Computed values

Mo7WN8 (C2/m, No. 12) was studied in PET-OMat-S (machine-learned potential), where its unit cell volume equals 323.5 Å³ and its number of formula units Z equals 2.